Formula & Symmetry & Functional & Remark & Result \\
\hline
Cl2ISi & #14 & rev-vdW-DF2 & - & magnetic moment 0.00 μB per formula unit \\
AcCa2F6H & #44 & PBEsol & - & net moment 0.00 μB per formula unit \\
HfPdZr & #127 & PBE & - & net moment per formula unit 0.00 μB \\
FeSi & #216 & LDA & - & magnetic moment per formula unit 0.00 μB \\
Ag2HgS4Ti & #82 & r2SCAN+rVV10 & - & total spin moment per formula unit 0.00 μB \\
O5S2Sm2Ti2 & #139 & r²SCAN & other calculations of this phase find no net moment & total spin moment 10.00 μB per formula unit \\
ScCu3 & Pm-3m & r²SCAN & - & magnetic moment per formula unit 0.00 μB \\
CdGeS & Imm2 & r2SCAN+rVV10 & - & net magnetic moment 0.00 μB per formula unit \\
GeIn4Sb2Te & #121 & r²SCAN & - & net magnetic moment per formula unit 0.00 μB \\
CaRh2O6 & P-31m & PBEsol+SOC & other calculations of this phase find no net moment & total magnetic moment per formula unit 2.21 μB \\
inverse trirutile Cr2O6W & - & AM05 & not the ground state & magnetic moment per formula unit 6.00 μB \\
Ag2HgSSe3Sn & #8 & r2SCAN+rVV10 & - & magnetic moment per formula unit 0.00 μB \\
GeRu2V & #225 & revPBE & - & magnetic moment 1.0 μB/formula unit \\
Co8NiRh & #83 & PBEsol & another spin order may be lower & magnetic moment 14.67 μB per formula unit \\
Cs2PdTe2 & #71 & r²SCAN & - & total magnetic moment 0.00 μB per formula unit \\
NbO4Ru & #65 & HSE06 & - & net moment 0.00 μB per formula unit \\